DFT results

When BaPt2B (Ima2) is calculated with DFT-r2SCAN, the unscreened free-electron (Drude) plasma energy is 3.17 eV, the smallest principal value of unscreened ħω_p is 2.43 eV, the lowest plasmon energy ħω_pl is 18.28 eV, the −ε_1/ε_2 at 633 nm is 0.11, the α_s (opaque sample) is 51 % and the visible light transmittance of a 10 nm film is 38 %.
When YTi5 (P-62m) is calculated with DFT-r2SCAN, the unscreened free-electron (Drude) plasma energy is 2.04 eV, the smallest principal value of unscreened ħω_p is 1.88 eV, the lowest plasmon energy ħω_pl is 9.12 eV, the α_s (opaque sample) is 41 %, the visible light transmittance of a 10 nm film is 16 % and the spectral width of the indefinite-permittivity range is 0.00 eV.
We ran DFT-r2SCAN on YZr2Ni (P4mm) and found that its unscreened free-electron (Drude) plasma energy is 3.51 eV, its smallest principal value of unscreened ħω_p is 2.86 eV, its lowest plasmon energy ħω_pl is 13.78 eV, its −ε_1/ε_2 at 633 nm is 0.25, its α_s (opaque sample) is 38 % and its visible light transmittance of a 10 nm film is 24 %.
We ran r²SCAN+rVV10 on Sr4TlSb3O (I4/mcm) and found that its unscreened free-electron (Drude) plasma energy is 1.52 eV, its smallest principal value of unscreened ħω_p is 0.92 eV, its lowest plasmon energy ħω_pl is 11.51 eV, its α_s (opaque sample) is 63 %, its visible light transmittance of a 10 nm film is 40 % and its spectral width of the indefinite-permittivity range is 0.00 eV.
We ran DFT-r2SCAN on ordered Sc2Ga0.5Al0.5N (P-6m2) and found that its unscreened free-electron (Drude) plasma energy is 4.16 eV, its smallest principal value of unscreened ħω_p is 1.93 eV, its lowest plasmon energy ħω_pl is 13.51 eV, its α_s (opaque sample) is 48 %, its visible light transmittance of a 10 nm film is 31 % and its spectral width of the indefinite-permittivity range is 0.00 eV.
We ran DFT-r2SCAN on ordered Mn3Ge0.5Si0.5 (P4/mmm) and found that its unscreened free-electron (Drude) plasma energy is 3.63 eV, its smallest principal value of unscreened ħω_p is 3.31 eV, its lowest plasmon energy ħω_pl is 18.59 eV, its α_s (opaque sample) is 47 %, its visible light transmittance of a 10 nm film is 20 % and its spectral width of the indefinite-permittivity range is 0.00 eV.
We ran DFT-r2SCAN on SrAgAu2Ge (Imm2) and found that its unscreened free-electron (Drude) plasma energy is 4.97 eV, its smallest principal value of unscreened ħω_p is 4.51 eV, its lowest plasmon energy ħω_pl is 10.73 eV, its −ε_1/ε_2 at 633 nm is 0.29, its α_s (opaque sample) is 40 % and its visible light transmittance of a 10 nm film is 32 %.
We ran r²SCAN+U on LaNiO3 (R-3c) and found that its unscreened free-electron (Drude) plasma energy is 2.94 eV, its smallest principal value of unscreened ħω_p is 2.89 eV, its lowest plasmon energy ħω_pl is 10.75 eV, its α_s (opaque sample) is 70 %, its visible light transmittance of a 10 nm film is 74 % and its spectral width of the indefinite-permittivity range is 0.00 eV.